Calculated properties

compound, space group, theory, result
Ge₄SSe₃, Pmmm, PET-MAD-S 1.6 (machine-learned potential), conventional cell volume 174.4 Å³; number of formula units Z 1
Ti₅Cu₃, P4̄m2, PET-OMat-S (machine-learned potential), conventional cell volume (Z = 1) 119.0 Å³
2H-AlP, -, r2SCAN, unit cell volume (4 atoms) 81.97 Å³
MgB₂C₂, I4/mcm, r2SCAN, cell volume 182.2 Å³; number of formula units Z 4; volume per atom 9.108 Å³
Mg₂ZrO₄, C2/m, r2SCAN+rVV10, conventional cell volume 179.4 Å³; number of atoms in the cell 14
Cd₂AsI, I4̄2d, r2SCAN, cell volume 544.5 Å³; number of atoms in the cell 16
4H-SiC, P6₃mc, r2SCAN+D4, unit cell volume (8 atoms) 81.98 Å³
ordered Sn₀.₃₇₅Si₀.₁₂₅Ge₀.₅, P4̄3m, PET-MAD-S 1.6 (machine-learned potential), unit cell volume (8 atoms) 214.8 Å³
SrO₂, P1, r2SCANh, unit cell volume (Z = 4) 182.6 Å³
Sc2Au2Zn3, C2/m, PET-OMAD-S (machine-learned potential), volume of the unit cell (14 atoms) 240.3 Å³
Lu₂NbVO₈, C2, PBEsol, cell volume V 276.7 Å³; number of formula units Z 2
GaAlP2, Cm, GFN1-xTB (tight binding), unit cell volume 526.0 Å³; number of formula units Z 6
MnTe, P63/mmc, PBEsol, conventional cell volume 85.95 Å³; number of atoms in the cell 4
Rb₂SnGeI₆, P4/mmm, PET-OMAD-S+D3(BJ) (machine-learned potential), volume of the conventional unit cell 402.1 Å³; number of atoms in the cell 10
Rb₂Ni₂UTe₄, P1̄, r2SCAN+rVV10, unit cell volume 275.5 Å³; number of formula units Z 1
Ca₄As₂BrI, R3̄m, r2SCAN+SOC, "volume of the conventional unit cell (hexagonal axes, 24 atoms) 712.2 Å³"
LaAgIn₅, P4/mmm, PET-OMAD-S (machine-learned potential), conventional cell volume (7 atoms) 174.3 Å³
LaAgSb₂, P4/nmm, PBEsol, conventional cell volume (8 atoms) 204.1 Å³; volume per atom 25.52 Å³
CaCdSe₂, P4/mmm, vdW-DF-cx, conventional cell volume (4 atoms) 97.94 Å³
Mn₂NiO₃, P3̄m1, PET-OMat-S (machine-learned potential), unit-cell volume 64.66 Å³; number of atoms in the cell 6
Ga2Al2Sb2O9, Pbam, r2SCAN+U, unit-cell volume 371.1 Å³; number of formula units Z 2
FeCo₂Ge₃, Pmma, r2SCAN, unit cell volume (12 atoms) 166.6 Å³
TiNb₂Si₂C₅, P3m1, AM05, conventional cell volume (Z = 1) 123.1 Å³
MnCN₂, R3̄m, PBEsol, "unit cell volume (hexagonal axes, 12 atoms) 130.2 Å³"
NbNi47Ge16, I4/mmm, r2SCAN, unit cell volume (Z = 2) 1431 Å³
ScTaP₂, R3̄m, PBEsol, "cell volume (hexagonal axes, Z = 3) 199.4 Å³"
MnCr₂O₆, P2₁, r2SCAN+U, unit cell volume (Z = 2) 167.8 Å³; volume per atom 9.320 Å³
BiCuSnS₄, Imma, r2SCAN, unit cell volume (28 atoms) 632.2 Å³
V₉Cr₃Ni₄, P4̄2m, PBEsol, conventional cell volume (Z = 1) 191.2 Å³
CsVOCl₄, C2, r2SCAN, cell volume V (Z = 2) 392.1 Å³
HfSi, P6₃/mmc, PBEsol, unit cell volume (Z = 2) 77.97 Å³
CsCa₂TaO₅, Immm, r2SCAN+D3(BJ)-ATM, unit cell volume 268.7 Å³; number of formula units Z 2